Calculated properties

Task: estimate the r²SCAN+U result for a (10-11) slab of CaFe₂O(BO₃)₂ [R32] (terminated by a half layer of CaO₂ over OB, Fe, O, O, O, Fe, OB and CaO₂, from the bulk band edges).
Answer: surface IP 5.92 eV

Q: What does r²SCAN with HSE06 band edges give for an O monovacancy in cubic Dy₂O₃ (remark: 4f levels left out)?
A: The charge-state transition level (+2/+1) referenced to the VBM is 2.97 eV, the charge-state transition level (+2/+1) under the CBM is 2.51 eV, the charge-state transition level (+1/0) referenced to the VBM is 4.16 eV, the charge-state transition level (+1/0) under the CBM is 1.33 eV, the charge-state transition level (0/-1) referenced to the VBM is 5.28 eV and the charge-state transition level (0/-1) under the CBM is 0.21 eV.

Q: What does r²SCAN give for La4Ga2C [I4/mmm]?
A: The optical reflectivity R at 450 nm is 52 %, the optical reflectivity R at 550 nm is 56 %, the optical reflectivity R at 633 nm is 55 % and the optical reflectivity R at 650 nm is 55 %.

Task: estimate the HSE result for Mg on Hf's site next to interstitial Li in monoclinic HfO2 [P21/c].
Answer: E_bind (Fermi level in the middle of the gap, positive if bound) 1.24 eV and E_bind (neutral defects, positive if bound) 4.70 eV

Q: What does MN12-SX give for Au₅Al₃ [Cmmm]?
A: The electronic DOS in a window of about ±0.2 eV centered on the Fermi energy is 0.184 states/eV per atom.

Task: estimate the r²SCAN+U result for CaAgNiReO₆ [P2₁].
Answer: cell volume per atom 11.4 Å^3/atom

Q: What does rVV10 give for InGa3Te3Se [P3m1] (+0.75% biaxial strain in the (0001) plane) (remark: without LO-TO splitting)?
A: The highest optical phonon frequency at Γ is 263 cm-1.

Task: estimate the r²SCAN result for BeZn₃Te₄ [P-4m2].
Answer: cell volume per atom 27.0 Å^3/atom

Task: estimate the r²SCAN result for Al2GeO5 [Cmcm] (at 600 K).
Answer: lattice thermal conductivity κ_L of an individual 100 nm crystallite along the a axis 4.2 W/mK, grain-interior phonon thermal conductivity parallel to b at 100 nm grain size 3.7 W/mK and c-axis κ_ph within one 100 nm crystallite 4.4 W/mK

Task: estimate the HSE result for Ca₄CuP₃ [P6₃/mmc].
Answer: theoretical energy band gap 1.27 eV

Task: estimate the r²SCAN result for La₈MgNi₆ [R-3] (ISPIN = 1).
Answer: crystal density 6.57 g/cm3, cohesive energy 4.31 eV per atom and electronic DOS g(E_F) 0.946 per eV per atom

Task: estimate the r²SCAN+rVV10 result for AgCdCl4 [P21/c].
Answer: hole effective mass perpendicular to the bc plane 5.0 m_0, hole eff. mass (c direction) 6.4 m_0 and b-axis hole mass m_h,b 18 m_0